Calculated properties

DFT (r2SCAN) predicts that La2Si2O7 (P21/c) has a r²SCAN adhesion energy per unit area on silver (001) of 0.41 J m-2, a r2SCAN interface energy with Ag(001) of 1.49 J m-2 and a wetting ratio with the silver (001) surface calculated using the r²SCAN meta-GGA of 0.21.